DFT-PBEsol run on Y5PAs4 (space group Immm) finished: unit cell volume (20 atoms) = 468.1 Å³
DFT (r2SCAN) run on KScSn2O6 (space group C2/m) finished: unit cell volume = 593.2 Å³, number of atoms in the cell = 40
PET-OMat-S (machine-learned potential) run on Cu2ZrTe3 (space group Imm2) finished: unit cell volume = 349.9 Å³, number of formula units Z = 2, volume per atom = 29.16 Å³
DFT-PBE run on AlTiN2 (space group R-3m) finished: unit cell volume (hexagonal axes) = 108.7 Å³, number of formula units Z = 3
DFT-PBEsol run on Sn2Ge3 (space group Imm2) finished: unit cell volume = 549.4 Å³, number of formula units Z = 4, volume per atom = 27.47 Å³
hybrid DFT (HSE06) run on Cd7ZnS6Se2 (space group P3m1) finished: unit cell volume = 410.6 Å³, number of formula units Z = 1
DFT-PBEsol run on cubic antiperovskite Sr3GeO (space group Pm-3m) finished: unit cell volume = 125.7 Å³, number of formula units Z = 1
DFT (r2SCAN) run on Sc2Cu2Sn (space group Cmmm) finished: unit cell volume = 181.7 Å³, number of formula units Z = 2
SevenNet-l3i5 (machine-learned potential) run on chalcopyrite AgInSe2 (space group I-42d) finished: unit cell volume (16 atoms) = 464.7 Å³, volume per atom = 29.05 Å³
r²SCAN+U run on KLi2FeF6 (space group R3) finished: unit cell volume (hexagonal axes, 30 atoms) = 370.5 Å³
DFT (r2SCAN) run on Ba2MgAgAl4 (space group C2/m) finished: unit cell volume (16 atoms) = 456.1 Å³, volume per atom = 28.51 Å³
Stillinger-Weber (force field) run on Cd5SSe4 (space group I-4m2) finished: unit cell volume = 541.9 Å³, number of formula units Z = 2, volume per atom = 27.10 Å³
DFT-PBEsol run on SrPd2As2 (space group P4/nmm) finished: unit cell volume = 194.6 Å³, number of formula units Z = 2
DFT (r2SCAN) run on Nb14FePt (space group P4/mmm) finished: unit cell volume (Z = 1) = 277.6 Å³, volume per atom = 17.35 Å³
vdW-DF-C09 run on L11 CoPt (space group R-3m) finished: unit cell volume (hexagonal axes) = 79.20 Å³, number of formula units Z = 3
GFN1-xTB (tight binding) run on In2Ga3Al2P7 (space group R3m) finished: unit cell volume (hexagonal axes, 42 atoms) = 967.5 Å³, volume per atom = 23.04 Å³
vdW-DF3-opt1 run on K2LaBiSe4 (space group P2/m) finished: unit cell volume = 243.3 Å³, number of atoms in the cell = 8
DFT-PBEsol run on Y6IrO12 (space group R-3) finished: unit cell volume (hexagonal axes) = 755.7 Å³, number of atoms in the cell = 57
DFT (r2SCAN) run on MgGeN2 (space group P3m1) finished: unit cell volume (Z = 1) = 47.73 Å³
hybrid DFT (HSE06) run on BeMg4S4Te (space group R3m) finished: unit cell volume (hexagonal axes) = 686.6 Å³, number of atoms in the cell = 30
DFT (r2SCAN) run on YPt3Al2 (space group P63/mmc) finished: unit cell volume = 204.8 Å³, number of formula units Z = 2
DFT (r2SCAN) run on Ni3InN (space group Pm-3m) finished: unit cell volume = 56.50 Å³, number of formula units Z = 1
MACE-MPA-0 (machine-learned potential) run on Zn2MoO4 (space group C2/c) finished: unit cell volume (Z = 4) = 406.7 Å³, volume per atom = 14.52 Å³
DFT-PBEsol run on Si3GeO8 (space group P3m1) finished: unit cell volume = 220.1 Å³, number of formula units Z = 1
DFT-PBE run on Cu3Au-type Pt3Sn finished: unit cell volume (Z = 1) = 66.82 Å³
DFT (r2SCAN) run on Co4Si3 (space group Cmcm) finished: unit cell volume (28 atoms) = 331.0 Å³
DFT (r2SCAN) run on ordered Mg0.2Zn0.8Te (space group P3m1) finished: unit cell volume (20 atoms) = 592.2 Å³
DFT-PBEsol run on InAlN2 (space group P3m1) finished: unit cell volume = 154.9 Å³, number of formula units Z = 3
DFT (r2SCAN) run on MnNi14Zn (space group Amm2) finished: unit cell volume (32 atoms) = 346.9 Å³
r²SCAN+rVV10 run on K3Ir9In3Sn8 (space group P-6m2) finished: unit cell volume (23 atoms) = 555.9 Å³
DFT (r2SCAN) run on BaBe13 (space group Fm-3c) finished: unit cell volume = 1200 Å³, number of formula units Z = 8
PBE+D3(BJ) run on TiSSe (space group P3m1) finished: unit cell volume (3 atoms) = 57.87 Å³